Simulation summary

Q: What does r2SCAN give for CdZnS2 [I-42d] (at 300 K)?
A: The frequency below which phonons contribute 50% of κ_L in 100 nm grains is 50 cm-1 and the frequency below which phonons contribute 90% of κ_L in 100 nm grains is 121 cm-1.

Q: What does r2SCAN+rVV10 and r2SCAN give for GeP2Se6 [R3, rhombohedral]?
A: The elastic modulus c15 is 2.1 GPa.

Task: estimate the r2SCAN result for Co2Mn8PdPt [C2/m, monoclinic] (cell parameters taken from Co2PdPtNi8).
Answer: density of states N(E) averaged over approximately E_F ± 0.4 eV 0.984 states/eV per atom, spin polarization near the Fermi level 34.89 % and largest single-site spin moment (m_max) 3.038 Bohr magnetons

Task: estimate the r2SCAN result for BiMg4Rh [C2/c, monoclinic].
Answer: worst-axis resistivity scaling figure of merit ρ_0 × λ 60.8 ×10⁻¹⁶ Ω m²

Q: What does r2SCAN+U give for Cu3Al2(SeO3)6 [P21/c]?
A: The magnetization M is 0.00 Bohr magnetons per atom.

Q: What does r2SCAN give for the 193Ir Mössbauer spectrum of Ga6Ir5 [Immm, orthorhombic]?
A: The average Mössbauer isomer shift (IS) referenced to iridium metal is -0.96 mm/s.

Task: estimate the r2SCAN+rVV10 result for C13H11NS2 [P-1, triclinic].
Answer: 2p orbital population per C atom (occupied states) 2.8, normalized first moment of the occupied C 2p projected density of states about the VBM -5.09 eV, 1s orbital population per H atom (occupied states) 0.7, normalized first moment of the occupied H 1s projected density of states about the VBM -6.18 eV, 2p orbital population per N atom (occupied states) 3.4 and normalized first moment of the occupied N 2p projected density of states about the VBM -3.90 eV

Task: estimate the r2SCAN result for W2Ru5SiB2 [P4/mbm].
Answer: orbital-resolved DOS at E_F for W 5d (eV⁻¹ per W atom) 0.89, orbital-resolved DOS at E_F for Ru 4d (eV⁻¹ per Ru atom) 0.32, orbital-resolved DOS at E_F for Si 3p (eV⁻¹ per Si atom) 0.027 and orbital-resolved DOS at E_F for B 2p (eV⁻¹ per B atom) 0.045

Q: What does PET-OMat-S (machine-learned potential) give for Co2Fe [C2/c]?
A: The wavenumber of the lowest-lying optical phonon at the Brillouin zone centre (negative if imaginary) is 126.0 cm-1.

Q: What does r2SCAN give for GeSi2Ti6 [P-62m, hexagonal]?
A: The wavelength at the reflectance minimum is 510 nm and the reflectivity at the dip is 41 %.

Task: estimate the DD-RSH-CAM result for K on Ga's site in wurtzite GaN [P63mc].
Answer: ZPL energy for electron capture by the 0 charge state 1.90 eV and mean energy of the phonons coupled to electron capture by a center of charge 0 51 meV

Q: What does r2SCAN give for GeMnY [P4/nmm, tetragonal]?
A: The yttrium electric field gradient (V_zz) is 0.82 ×10²¹ V/m², the quadrupole asymmetry parameter for yttrium is 0.00, the manganese electric field gradient (V_zz) is 0.40 ×10²¹ V/m², the quadrupole asymmetry parameter for manganese is 0.00, the abs(C_Q) for Mn is 3.18 MHz and the frequency of the uppermost Mn NQR line is 0.953 MHz.

Task: estimate the r2SCAN+rVV10 result for Na2NpSe4Sn [P2/m, monoclinic].
Answer: theoretical smallest valence-to-conduction band separation at the same k-point 0.52 eV and theoretical band gap including spin-orbit coupling 0.28 eV

Task: estimate the HSE06 result for BeBr4Se4Zn5 [P222, orthorhombic].
Answer: theoretical smallest valence-to-conduction band separation at the same k-point 2.87 eV, calculated density 4.15 g/cc and formation energy with respect to competing phases 5 meV per atom

Task: estimate the GAM result for Br10CoY6(010) surface [P-1, triclinic] (slab thickness = 8.0 Å).
Answer: largest single-site spin moment (m_max) 0.329 Bohr magnetons

Q: What does a photodiode's simulation (drift-diffusion, with HSE06's gap and AMSET on r2SCAN's bands) give for inverse spinel magnesium indium oxide [P4_122, tetragonal] (wavelength: 266, thickness: 1200, diameter: 40, bias: 3, gap: HSE06, bands: semilocal)?
A: The PD bandwidth is 19.21 GHz, the photodiode quantum efficiency (QE) at 266 nm is 100 %, the product of 3 dB bandwidth and QE is 19.21 GHz and the saturation photocurrent density is 1838.4 A/cm².